When Ag2InGaBr4I4 (P1) is calculated with DFT-PBEsol, the polycrystalline longitudinal sound velocity is 1.550 km s⁻¹, the shear sound speed (polycrystalline) is 0.880 km s⁻¹ and the Debye temperature from elastic constants is 87.61 K.
We ran DFT-HSE06 on Pt<sub>4</sub>ZnNb<sub>3</sub> (I4/mmm, #139) and found that its polycrystalline longitudinal sound velocity is 5.057 km s⁻¹, its shear sound speed (polycrystalline) is 2.664 km s⁻¹ and its Debye temperature from elastic constants is 354.2 K.